Computed values

With r2SCAN+rVV10, we obtain for RbAgPaSe3 (Cmcm) a n(Rb 4p) per atom summed over filled states of 6.0, a normalized first moment of the occupied Rb 4p projected density of states about the VBM of -11.74 eV, a n(Ag 4d) per atom summed over filled states of 9.7, a normalized first moment of the occupied Ag 4d projected density of states about the VBM of -4.88 eV, a n(Pa 6d) per atom summed over filled states of 2.5 and a n(Pa 5f) per atom summed over filled states of 1.9.

With r2SCAN meta-GGA, we obtain for BaCu4Se4 (I4/m) an average QTAIM charge of Ba of 1.46 e, an average QTAIM charge of Cu of 0.40 e and an average QTAIM charge of Se of -0.77 e.

With r2SCAN meta-GGA, we obtain for Ca2MgMoO6 (P21/c) a mean vibrational wavenumber of the Ca sublattice of 206 cm-1, a mean vibrational wavenumber of the Mg sublattice of 335 cm-1, a mean vibrational wavenumber of the Mo sublattice of 270 cm-1 and a mean vibrational wavenumber of the O sublattice of 428 cm-1.

Calculations on diantimony pentoxide (Sb2O5) (C2/c) with r2SCAN meta-GGA yield a Froehlich coupling parameter of the electron polaron of 1.05, an electron-polaron binding energy Eb of 72 meV, an effective mass of the electron polaron of 0.31 mₑ and a mean longitudinal optical phonon energy of 68 meV.

With r2SCAN meta-GGA, we obtain for HfZrBiP (P-3m1) a Vzz(Hf) of -4.63 ×10²¹ V/m², an EFG asymmetry parameter η at the Hf site of 0.00, a magnitude of e²qQ/h at the Hf site of 377 MHz, a Hf NQR frequency ν_NQR (highest line) of 80.8 MHz, a Vzz(Zr) of -1.05 ×10²¹ V/m² and an EFG asymmetry parameter η at the Zr site of 0.00.

Calculations on Ni5RhPt4 (P4/mmm) with r2SCAN meta-GGA yield a shear modulus of elasticity of 103 GPa, a Young's modulus of elasticity of 270 GPa, a Poisson's coefficient ν of 0.31, a theoretical density of 15 g cm⁻³, a B of 234 GPa and an elastic anisotropy (universal index) of 0.53.

Calculations on TaI3Br (C2/m) with DFT-LDA yield an isotropic shear modulus μ (Hill approximation) of 12.48 GPa, a polycrystalline Young's modulus (Hill) of 31.91 GPa and a νH of 0.278.

With r2SCAN+rVV10, we obtain for Tl3BiPu2Te6 (C2/m) a total magnetic moment per atom of 0.00 μB per atom.

With HSEsol, we obtain for Ag16PbMg7Ge8Se32 (P1) a calculated bandgap energy of 1.48 eV.

Calculations on Mo3Fe (Pm-3n) with DFT (PBEsol) yield a total magnetic moment per atom of 0.48 μB per atom.

Calculations on CsKMgBr4 (P21/m) with r2SCAN with spin–orbit coupling yield a valence-band spin-splitting energy of 0.00 meV, a linear spin-splitting coefficient for holes of 0.00 eV Å, a conduction-band spin splitting Δc of 0.00 meV and a CB spin-splitting coefficient α of 0.00 eV Å.

With DFT-LDA, we obtain for Co4NiPd3Si4 (I-42m) a total magnetic moment per atom of 0.04 μB per atom.

With r2SCAN meta-GGA, we obtain for Ti2Rh (I4/mmm) (-2.4% biaxial strain parallel to (001)) (remark: doubtful: the average over energy may be far from the value at the Fermi level itself, and can even change the other way) an electronic density of states near the Fermi level (within about 0.2 eV) of 0.415 states/eV per atom.

Calculations on FeNi6Al (P4/mmm) with r2SCAN meta-GGA yield an electronic density of states near the Fermi level (within about 0.4 eV) of 0.545 states/eV per atom, a spin polarisation in the vicinity of the Fermi level of -46.67 % and a maximum spin magnetic moment on a single atom of 3.140 μB.

With r2SCAN meta-GGA, we obtain for NaAgGa2O4 (I-4) a formation energy from the elements of -1.69 eV per atom.

Calculations on B-type dysprosium(III) oxide with r2SCAN meta-GGA yield a temperature coefficient of the conduction band edge at 300 K (fixed lattice) of -0.34 meV/K, a fixed-lattice zero-point renormalisation of the conduction band edge of -229 meV and a fixed-lattice ΔE_CBM(300 K) of -281 meV.

With HSE06 hybrid DFT, we obtain for HgSb2S4 (C2/m) a calculated lowest direct bandgap of 1.79 eV, a calculated band gap with SOC of 1.76 eV and a calculated min. direct gap (incl. SOC) of 1.76 eV.

Calculations on Ba4Sn3VO12 (I4/mmm) with r2SCAN+U yield a V magnetic moment of 0.82 μB.

Calculations on La4Co3Al16 (P4/mmm) with r2SCAN meta-GGA yield a ρλ along the worst axis of 130 ×10⁻¹⁶ Ω m².

With r2SCAN+U, we obtain for Bi2Co2O7 (Fd-3m) an absorption cross section per unit volume of a small sphere in water from 400 to 700 nm of 14 μm²/μm³ and an absorption cross section per unit volume of a small sphere in water from 700 to 1350 nm of 4.5 μm²/μm³.

Calculations on SrSnNbN3 (Pcca) with r2SCAN meta-GGA yield a total magnetic moment per atom of 0.00 μB per atom.

Calculations on CaPt2In7 (I4/mmm) with r2SCAN meta-GGA yield a hyperbolic bandwidth of 0.00 eV and an average interband ε₂ between 800 and 2500 nm of 42.

Calculations on Ge34Se43Si23 glass with r2SCAN with HSE06's shift (remark: a learned potential made the glass) yield a refractive index at 1550 nm of 3.233.

With r2SCAN meta-GGA, we obtain for ZnScInS4 (Imma) a B/G ratio of 2.36, a longitudinal elastic wave velocity (vl) of 5.61 km/s, a shear sound velocity of 2.92 km/s, an average speed of sound of 3.27 km/s, a Debye temperature of 352 K and a minimal lattice thermal conductivity (k_min) of 0.83 W m-1 K-1.

With r2SCAN meta-GGA, we obtain for Bi2Si3O9 (P63/m) a formation energy from the elements of -2.45 eV per atom.

With r2SCAN meta-GGA, we obtain for the (010) Ta3ZnN surface (Cmcm) (outermost layer Zn, subsurface 2 Ta) a work function Φ of 4.55 eV.

Calculations on MgIn2SnN4 (Pmn21) with r2SCAN meta-GGA yield a formation energy from the elements of -0.30 eV per atom.

With r2SCAN meta-GGA, we obtain for MgCu2Au (Pmmn) a free-carrier plasma energy without interband screening of 7.59 eV, a minimum Drude plasma frequency over polarization directions of 7.15 eV, a plasmonic quality factor −ε1/ε2 at 633 nm of 1.6, an αs (opaque sample) of 20 %, a luminous transmittance of a 10 nm thick film of 38 % and a hyperbolic bandwidth of 0.00 eV.

Calculations on the (10-11) Ti2GeC MAX phase surface (P63/mmc) (outermost layer Ge, subsurface Ti and C) with r2SCAN meta-GGA yield a work function Φ of 4.13 eV.

In the lab, GdVO3 (Pnma) shows a density of 7.41 g/cm³ (perovskite, from unit-cell volume). With r2SCAN+U, we obtain for GdVO3 (Pnma) an E_above_hull of 0.0 meV/atom and a theoretical density of 7.38 g cm⁻³.

Calculations on a vanadium-for-Mg substitution in Mg4Te3S (Pmn21) (2a site (0, 0.83, 0.45), most favorable growth conditions for the defect) with r2SCAN+rVV10 with HSE06 band edges yield a ΔEf(q = +3) with the Fermi energy at the VBM of 0.55 eV, a ΔEf(q = +2) with the Fermi energy at the VBM of -0.05 eV, a ΔEf(q = +1) with the Fermi energy at the VBM of -0.22 eV, a ΔEf(q = 0) with the Fermi energy at the VBM of 1.18 eV, a ΔEf(q = -1) with the Fermi energy at the VBM of 4.38 eV and a ΔEf(q = -2) with the Fermi energy at the VBM of 8.35 eV.

Calculations on a neutral B interstitial in V6IrAu (Pm-3) (32-atom cell) with rev-vdW-DF2 yield an electronic density of states near the Fermi level (within about 0.4 eV) of 1.048 states/eV per atom.